{"compound": "MnAuZn₄", "space_group": "P6/mmm", "method": "DFT-r2SCAN", "energy above hull (E_hull) [meV atom⁻¹]": 36, "E_coh per atom [eV atom⁻¹]": 2.22, "DOS at the Fermi level [per eV per atom]": 0.25, "unenhanced Sommerfeld coefficient γ [mJ/(mol K²)]": 3.60, "crystal density [g/cm^3]": 9.71, "formation enthalpy with spin-orbit coupling [eV atom⁻¹]": -0.141}
{"compound": "Ni₄Co₂PdSe₁₂", "space_group": "C2/m", "method": "r2SCAN+rVV10", "energy above hull (E_hull) [meV atom⁻¹]": 54, "E_coh per atom [eV atom⁻¹]": 3.81, "DOS at the Fermi level [per eV per atom]": 0.41, "unenhanced Sommerfeld coefficient γ [mJ/(mol K²)]": 18.1, "crystal density [g/cm^3]": 6.60}
{"compound": "Ti₃Pd₂Al", "space_group": "Cmmm", "method": "DFT-r2SCAN", "energy above hull (E_hull) [meV atom⁻¹]": 41, "E_coh per atom [eV atom⁻¹]": 4.84, "DOS at the Fermi level [per eV per atom]": 0.75, "unenhanced Sommerfeld coefficient γ [mJ/(mol K²)]": 10.62, "crystal density [g/cm^3]": 6.79}
{"compound": "ScAg4In", "space_group": "F-43m", "method": "DFT-r2SCAN", "energy above hull (E_hull) [meV atom⁻¹]": 88, "E_coh per atom [eV atom⁻¹]": 3.12, "DOS at the Fermi level [per eV per atom]": 0.11, "unenhanced Sommerfeld coefficient γ [mJ/(mol K²)]": 1.56, "crystal density [g/cm^3]": 8.54}
{"compound": "Ba₁₂Pd₅O₂", "space_group": "C2/m", "method": "DFT-r2SCAN", "energy above hull (E_hull) [meV atom⁻¹]": 83, "E_coh per atom [eV atom⁻¹]": 3.52, "DOS at the Fermi level [per eV per atom]": 0.39, "unenhanced Sommerfeld coefficient γ [mJ/(mol K²)]": 17.7, "crystal density [g/cm^3]": 5.28}
{"compound": "YRh₂Cu₃", "space_group": "P6/mmm", "method": "DFT-r2SCAN", "energy above hull (E_hull) [meV atom⁻¹]": 95, "E_coh per atom [eV atom⁻¹]": 4.74, "DOS at the Fermi level [per eV per atom]": 0.86, "unenhanced Sommerfeld coefficient γ [mJ/(mol K²)]": 12.18, "crystal density [g/cm^3]": 8.75}
{"compound": "ZrTiPdIn", "space_group": "P4mm", "method": "DFT-r2SCAN", "energy above hull (E_hull) [meV atom⁻¹]": 105, "E_coh per atom [eV atom⁻¹]": 4.65, "DOS at the Fermi level [per eV per atom]": 0.75, "unenhanced Sommerfeld coefficient γ [mJ/(mol K²)]": 7.12, "crystal density [g/cm^3]": 7.99}
{"compound": "TaPt₉Cu₂", "space_group": "P4/mmm", "method": "DFT-r2SCAN", "energy above hull (E_hull) [meV atom⁻¹]": 26, "E_coh per atom [eV atom⁻¹]": 5.93, "DOS at the Fermi level [per eV per atom]": 1.06, "unenhanced Sommerfeld coefficient γ [mJ/(mol K²)]": 29.9, "crystal density [g/cm^3]": 19.26, "formation enthalpy with spin-orbit coupling [eV atom⁻¹]": -0.345}